Rb2CuBr4 (space group P4/mmm, #123) was studied in r2SCAN+rVV10, where its formation energy per atom equals -1.31 eV per atom.
TaC2H6TeCl5 (space group Cmc21) was studied in r2SCAN+rVV10, where its formation energy per atom equals -0.74 eV per atom.
TiV2W5 (space group I4/mmm, #139) was studied in r2SCAN meta-GGA, where its formation energy per atom equals -0.03 eV per atom.
Within r2SCAN+rVV10, YMg2Sb2 (space group P-3m1, #164) is found to have a formation energy per atom of -0.74 eV per atom.
Zr4InSbN2 (space group P-6m2, #187) was studied in r2SCAN meta-GGA, where its formation energy per atom equals -1.21 eV per atom.
In4Al3As4Bi3 (space group R3m, #160) was studied in r2SCAN meta-GGA, where its formation energy per atom equals -0.22 eV per atom.
Within HSE06+D3(BJ), Hf3S2Se2Te2 (space group C2/m) is found to have a formation energy per atom of -1.44 eV per atom.
CaFe2O4 (space group I41/amd) was studied in r2SCAN+U, where its formation energy per atom equals -2.11 eV per atom. As measured, CaFe2O4 (Pnma) has a formation enthalpy of -363.37 kcal/mol (298 K).